When GaAlSb₂ in R3m is calculated with GGA-PBEsol, the unit cell volume (hexagonal axes) is 345.5 Å³ and the number of formula units Z is 3.